Simulation summary

formula & symmetry & method & remark & result \\
\hline
tetragonal NbBO4 & I4_1/amd & r2SCAN & - & volume of the unit cell (24 atoms) 213.1 Å³ \\
orthorhombic HfGe2TiO8 & Imm2 & PBEsol & - & volume of the unit cell 251.1 Å³; number of formula units Z 2 \\
rhombohedral Li2Pd3SO8 & R-3m & SevenNet-l3i5 (machine-learned potential) & - & volume of the unit cell (hexagonal axes) 486.7 Å³; number of atoms in the cell 42 \\
orthorhombic Mn2AuTe6 & Pnnm & r2SCAN & - & volume of the unit cell 522.0 Å³; number of formula units Z 2; volume per atom 29.00 Å³ \\
orthorhombic CaBeNF & I2_12_12_1 & r2SCANh & - & volume of the unit cell 186.2 Å³; number of formula units Z 4 \\
orthorhombic WNi2 & Immm & SevenNet-0 (machine-learned potential) & - & volume of the unit cell 74.90 Å³; number of atoms in the cell 6; volume per atom 12.48 Å³ \\
rhombohedral Hg7S2Te5 & R3m & Stillinger-Weber (force field) & - & volume of the unit cell (hexagonal axes) 1300 Å³; number of formula units Z 3 \\
orthorhombic Ga2SbAs & Pna2_1 & r2SCAN+rVV10 & - & volume of the unit cell 404.8 Å³; number of atoms in the cell 16 \\
RaMg2SeS2 & Immm & PET-MAD-S 1.6 (machine-learned potential) & - & volume of the unit cell 303.0 Å³; number of formula units Z 2; volume per atom 25.25 Å³ \\
orthorhombic PdNi5 & Cmmm & PBEsol & - & volume of the unit cell (12 atoms) 133.9 Å³ \\
rhombohedral Li3Tm3ZrSe8 & R-3m & r2SCAN & - & volume of the unit cell (hexagonal axes) 1062 Å³; number of formula units Z 3; volume per atom 23.60 Å³ \\
orthorhombic RbCuO2 & Cmcm & PBEsol & - & volume of the unit cell 307.8 Å³; number of formula units Z 4; volume per atom 19.24 Å³ \\
tetragonal Au4SnSb & P4mm & LDA & - & volume of the unit cell 118.9 Å³; number of atoms in the cell 6; volume per atom 19.82 Å³ \\
rutile-type MgH2 & - & PBE & - & volume of the unit cell 62.07 Å³; number of formula units Z 2 \\
Mg4SnGeO4Se4 & Cm & PBEsol & - & volume of the unit cell 578.0 Å³; number of atoms in the cell 28 \\
tetragonal TaNbS5 & P4/nmm & r2SCAN & doubtful: it relaxed to a cell whose proportions differ from the given one's by over 8% & volume of the unit cell 383.1 Å³; number of formula units Z 2 \\
cubic Ba2NdRuO6 & Fm-3m & SOGGA11 & doubtful & volume of the unit cell 588.9 Å³; number of atoms in the cell 40 \\
Sn3HgSeTe3 & Amm2 & mBEEF & - & volume of the unit cell 499.4 Å³; number of formula units Z 2 \\
TaSiC2 & P3m1 & PBE & - & volume of the unit cell (Z = 1) 50.06 Å³ \\
tetragonal Nb2Al & I4/mmm & r2SCAN-L & - & volume of the unit cell (Z = 2) 104.4 Å³; volume per atom 17.40 Å³ \\
triclinic ZnGa2S4 & P-1 & r2SCAN & - & volume of the unit cell 295.8 Å³; number of atoms in the cell 14 \\
orthorhombic Ba5(BO3)3F & Pnma & r2SCAN+D3 & - & volume of the unit cell 1151 Å³; number of atoms in the cell 72 \\
hexagonal Y2NiGe3 & P6/mmm & PBEsol & - & volume of the unit cell 228.9 Å³; number of atoms in the cell 12 \\
ScPt2Si2 & I4/mmm & PBEsol & - & volume of the unit cell 158.7 Å³; number of atoms in the cell 10 \\
trigonal VWSi2C4 & P3m1 & HSE06 & - & volume of the unit cell (8 atoms) 88.12 Å³ \\
cubic Mo6NiRh & Pm-3 & PBE & - & volume of the unit cell (8 atoms) 120.2 Å³ \\
monoclinic Sr4Dy4AgCu2AuTe6Se6 & Pm & r2SCAN+rVV10 & - & volume of the unit cell 653.8 Å³; number of atoms in the cell 24 \\
monoclinic ScWN3 & C2/c & MS2 & - & volume of the unit cell (Z = 8) 557.6 Å³ \\
inverse perovskite LiSrH3 & Pm-3m & r2SCAN & - & volume of the unit cell (5 atoms) 54.70 Å³ \\
trigonal CoPtNiSi6 & P3m1 & MACE-MPA-0 (machine-learned potential) & - & volume of the unit cell 128.2 Å³; number of formula units Z 1 \\
cubic BaSrTi2O6 & Fm-3m & rigid-ion Morse (force field) & - & volume of the unit cell 498.5 Å³; number of atoms in the cell 40 \\
hexagonal ZrCoAl & P-62m & r2SCAN & - & volume of the unit cell (Z = 3) 141.8 Å³ \\